Calculations on Zr3In (space group P63/mmc, #194) with optPBE-vdW (remark: doubtful: the average over energy may be far from the value at the Fermi level itself, and can even change the other way) yield a N(E) within ~0.4 eV of EF of 0.983 states/eV per atom. Calculations on a neutral sulfur vacancy (Vac_{S}) (site 6 of 8) in VMo2TaS8 (space group P3m1, #156) (supercell of 36 atoms) with HSE06+D3(BJ) yield a N(E) within ~0.4 eV of EF of 0.126 states/eV per atom and a largest local spin magnetic moment μ_spin of 1.112 Bohr magnetons.